First-principles data

Crystal	Symmetry	Method	Remark	Result
Pb2BiSbS6	C2/m	DFT (PBE)	-	cell volume (Z = 2) 530.5 Å³; volume per atom 26.52 Å³
RbK2CuSe2	I4/mmm	PET-MAD-S 1.6 (machine-learned potential)	-	volume of the conventional unit cell 447.8 Å³; number of atoms in the cell 12
hexagonal CdS	-	PET-OMat-S (machine-learned potential)	-	cell volume 104.7 Å³; number of atoms in the cell 4
CsCu5AuP2	P4/mmm	DFT (r2SCAN)	-	cell volume V (Z = 1) 169.7 Å³
BeAlAsTe	Pmn21	r2SCAN+rVV10	-	cell volume V (Z = 2) 180.7 Å³
Ca3Al2O6	R-3	PBE0	-	conventional cell volume (hexagonal axes, 99 atoms) 1360 Å³; volume per atom 13.74 Å³
CaCd2Sb2	P-3m1	DFT (r2SCAN)	-	unit cell volume (5 atoms) 144.7 Å³
orthorhombic perovskite KNbO3	-	DFT (PBEsol)	-	cell volume V 128.2 Å³; number of atoms in the cell 10
ZrS2I2	C2/m	HSE06+D3	-	volume of the conventional unit cell 647.0 Å³; number of atoms in the cell 20
Ga8Al7PbAs15S	Cm	hybrid DFT (HSE06)	-	unit-cell volume 1499 Å³; number of formula units Z 2
Cu3Co	Fm-3m	DFT (PBEsol)	not the ground state	conventional cell volume 179.7 Å³; number of atoms in the cell 16; volume per atom 11.23 Å³
SrAg2Al2	I4/mmm	DFT (LDA)	-	volume of the unit cell (Z = 2) 209.8 Å³; volume per atom 20.98 Å³
Rb2SrBeI6	Pnma	DFT (r2SCAN)	-	cell volume V (Z = 4) 1939 Å³; volume per atom 48.48 Å³
BiTaO4	I41/amd	DFT (PBE)	-	conventional cell volume 388.5 Å³; number of atoms in the cell 24
YPaO4	I41/amd	DFT (r2SCAN)	-	conventional cell volume 308.6 Å³; number of formula units Z 4
ordered AlP0.75As0.25	P-4m2	MACE-MPA-0 (machine-learned potential)	-	unit-cell volume 170.3 Å³; number of atoms in the cell 8